Computed values

CoCu2Ni3 (P-3m1, No. 164) / PBEsol / net magnetic moment 3.29 μB/formula unit
RbNa2BiTe3 (P213) / r2SCAN+rVV10 / net magnetic moment 0.00 μB/formula unit
Br2Pb (Pnnm, No. 58) / r2SCAN+rVV10 / net magnetic moment 0.00 μB/formula unit
LaNi4Pd8 (I4/mmm) / r²SCAN / net magnetic moment 4.63 μB/formula unit
As6K5Ni2Sn7 (P3m1, No. 156) / r²SCAN / net magnetic moment 0.00 μB/formula unit
Cr5CsS8 (C2/m, No. 12) / r²SCAN / net magnetic moment 0.00 μB/formula unit
Se2Te4V3 (P-6m2, No. 187) / HSE06 (remark: another spin order may be lower) / net magnetic moment 3.09 μB/formula unit
inverse Heusler AlCoFe2 / r²SCAN / net magnetic moment 6.2 μB/formula unit